Calculated properties

formula, space group, method, result
CsBaSiO3(OH), P21, DFT-r2SCAN, electron density-of-states effective mass 0.50 m_e; effective density of states at the conduction band edge at 300 K 9e+18 cm⁻³; energy separation between the two lowest conduction bands 1.20 eV; valence-band hole effective mass 13 m_e; valence band DOS mass 14 m_e; valence band effective density of states Nv at 300 K 1.4e+21 cm⁻³
pyrochlore Tm2V2O7, -, r2SCAN+U, electron density-of-states effective mass 0.57 m_e; effective density of states at the conduction band edge at 300 K 1.1e+19 cm⁻³; energy distance to the next-lowest conduction band with the same spin orientation 0.00 eV; energy of the opposite-spin conduction band minimum above the CBM 1.00 eV; valence-band hole effective mass 6.7 m_e; valence band DOS mass 16 m_e